NaCl·2H₂O (space group P2₁/c, #14) was studied in r²SCAN+rVV10, where its B/G ratio equals 2.80, its longitudinal elastic wave velocity (vl) equals 4.42 km/s, its transverse speed of sound equals 2.18 km/s, its average elastic wave velocity vm equals 2.44 km/s, its Debye temperature θD equals 323 K and its glass limit of κ_lat equals 0.96 W/(m·K).